Computed values

compound, space group, theory, result
LaPd2Cu, R-3m, r2SCAN, formation enthalpy -0.59 eV atom⁻¹
KCuS2, "P4/mbm, tetragonal", r2SCAN, G-modulus 15 GPa; tensile modulus 40 GPa
"Si(110) contacted by Zr2Si, with Hf segregated at the interface", -, r2SCAN, specific interface energy γ_i 0.38 J/m²
Li4FeTaO6, "C2, monoclinic", r2SCAN+U, number of 3d electrons per iron atom in filled states 5.7; occupied Fe 3d band center relative to the valence band maximum -5.57 eV; number of 5d electrons per tantalum atom in filled states 2.4; occupied Ta 5d band center relative to the valence band maximum -4.11 eV; number of 2p electrons per oxygen atom in filled states 5.1; occupied O 2p band center relative to the valence band maximum -2.52 eV